DFT results

Task: estimate the r2SCAN, Reuss's bound at 300 K result for K2NiF4-type ZrBa2O4.
Answer: r2SCAN-calculated K_Reuss at 300 K 110.6 GPa